Simulation summary

According to HSE06 hybrid DFT, Ca₃AlO (Pm3̄m) has a unit cell volume (Z = 1) of 113.0 Å³.
According to r²SCAN+rVV10, In₃AsSe₂S (Cm) has a volume of the conventional unit cell of 401.5 Å³, a number of atoms in the cell of 14 and a volume per atom of 28.68 Å³.
According to BEEF-vdW, YPtPdIn (F4̄3m) has a unit cell volume of 320.2 Å³ and a number of atoms in the cell of 16.
According to r2SCAN meta-GGA, SrYO₂ (P2₁/m) has a unit cell volume of 1498 Å³, a number of atoms in the cell of 80 and a volume per atom of 18.72 Å³.
According to r2SCAN meta-GGA, cooperite (PtS) has a unit-cell volume of 74.64 Å³, a number of formula units Z of 2 and a volume per atom of 18.66 Å³.
According to DFT-LDA, Cu2O (Pn-3m) has a unit cell volume (Z = 2) of 72.51 Å³.
At the r2SCAN meta-GGA level, Ru₃CuAl₆ (P3m1) shows a unit-cell volume (Z = 1) of 152.7 Å³ and a volume per atom of 15.27 Å³.
According to DFT (PBE), rock-salt CsH (Fm-3m) has a cell volume V (Z = 4) of 265.3 Å³.
According to DFT (PBEsol), RbAuS (Cmcm) has a unit cell volume (12 atoms) of 351.5 Å³ and a volume per atom of 29.29 Å³.
According to r²SCAN+D4, Ti(SeO₃)₂ (P3̄) has a cell volume V of 127.0 Å³ and a number of atoms in the cell of 9.
According to r2SCAN meta-GGA, Y₁₁RuF₃₆ (P1) has a unit-cell volume (48 atoms) of 547.2 Å³.
At the r²SCAN+rVV10 level, V₂MoSe₄Te₂ (P6̄m2) shows a unit cell volume of 206.6 Å³ and a number of atoms in the cell of 9.
According to r2SCAN meta-GGA, LiAlS₂ (P4̄m2) has a unit-cell volume of 77.77 Å³ and a number of formula units Z of 1.
At the r2SCAN meta-GGA level, SrLa3Ru (Cmmm) shows a cell volume V of 760.4 Å³ and a number of atoms in the cell of 20.
At the DFT (PBEsol) level, InSn₂Bi (I4̄2d) shows a unit cell volume of 590.2 Å³ and a number of formula units Z of 4.
According to vdW-DF-cx, CuInF₄ (R3̄m) has a unit cell volume (hexagonal axes, Z = 3) of 225.9 Å³.